Simulation summary

formula, space group, case, method, remark, result
Fr2Fe3F8, C2/m, -, r2SCAN+U, -, magnetisation 0.57 T
zinc-blende CdTe, F-43m, Ti interstitial (Ti(i)), r2SCAN+rVV10 with HSE06 band edges, further charges may be stable, emission width at 300 K (hole capture at charge +1) 0.24 eV